DFT results

Task: estimate the r²SCAN+rVV10 result for Si-Al-O-N glass (cation ratio Si:Al = 91:9, N/(N+O) = 0.73) (remark: a learned potential made the glass; this method failed its lab check; its conductivities tend to be low).
Answer: Allen-Feldman thermal conductivity at 600 K 1.72 W/m·K

Q: What does r²SCAN+rVV10 give for orthorhombic Cs2RbAlAs2 [Ibam]?
A: The density of states effective mass for electrons is 0.22 m0, the effective conduction band density of states (300 K) is 2.5e+18 per cm³, the gap to the next-higher conduction band is 0.53 eV, the hole mass is 0.85 m0, the density-of-states mass md* for holes is 1.3 m0 and the effective density of states for holes at room temperature is 3.8e+19 per cm³.

Task: estimate the r²SCAN+rVV10 result for monoclinic La6Bi3Sb2Se [C2/m] (remark: metallic, and in good metals electrons carry most of the heat).
Answer: B/G ratio 1.74, longitudinal sound velocity vL 3.77 km/s, transverse acoustic velocity 2.15 km/s, average elastic wave velocity vm 2.39 km/s, Debye temperature θD 219 K and theoretical minimum κL 0.42 W/m·K

Q: What does r2SCAN meta-GGA give for tetragonal CaCoIrB2 [I-4m2]?
A: The shortest Co–B distance is 2.04 angstrom, the shortest Ir–B distance is 2.04 angstrom and the shortest Ca–Co distance is 3.09 angstrom.